DFT results

Crystal; Symmetry; Theory; Isobaric heat capacity C_p at 300 K (PBEsol) [J/(mol K)]
YRu2Si2; I4/mmm; PBEsol, quasi-harmonic to first order, at constant pressure, with the electrons' part, if any; 112.5